Simulation summary

DFT-r2SCAN gives Mg3ZnAl3Ge2 (P-62m) a n(Ge 4p) per atom summed over filled states of 3.7 and an E_F-referenced center of mass of the occupied Ge 4p partial DOS of -3.41 eV.
DFT-r2SCAN predicts that MgNbRuIn (F-43m) has a n(In 5p) per atom summed over filled states of 2.7 and a mean energy of the filled indium 5p states measured from the valence band edge of -2.93 eV.
r²SCAN+rVV10 predicts that Yb2ZnSe4 (Fd-3m) has a n(Yb 5d) per atom summed over filled states of 1.9, a n(Yb 4f) per atom summed over filled states of 13.3, an E_F-referenced center of mass of the occupied Yb 4f partial DOS of -1.39 eV, a n(Zn 3d) per atom summed over filled states of 10, an E_F-referenced center of mass of the occupied Zn 3d partial DOS of -6.38 eV and a n(Se 4p) per atom summed over filled states of 4.7.
DFT-r2SCAN predicts that Nd₄B₄O₁₁F₂ (C2/c) has a n(Nd 5d) per atom summed over filled states of 1.1, a mean energy of the filled neodymium 5d states measured from the valence band edge of -2.95 eV, a n(B 2p) per atom summed over filled states of 1.0, a mean energy of the filled boron 2p states measured from the valence band edge of -4.72 eV, a n(O 2p) per atom summed over filled states of 4.9 and a mean energy of the filled oxygen 2p states measured from the valence band edge of -2.52 eV.